Calculated properties

We ran HSE06 on tetragonal La₂Mn₂O₃Te₂ (I4/mmm, No. 139) and found that its lowest optical phonon at the zone centre (negative if imaginary) is 61.39 cm⁻¹.
When a cubic AlAs(110)/rock-salt MgO(100) stack, lattice match 2 is calculated with r2SCAN+rVV10 with HSE06 band edges, the valence offset (film less substrate) is 1.88 eV and the conduction offset (film less substrate) is -2.83 eV.